Crystal  Space group  Theory  Result
LiZr4In  Cmmm  DFT-PBEsol  unit-cell volume (12 atoms) 252.5 Å³
HfSnMgN  Cmcm  rVV10  conventional cell volume (16 atoms) 343.2 Å³; volume per atom 21.45 Å³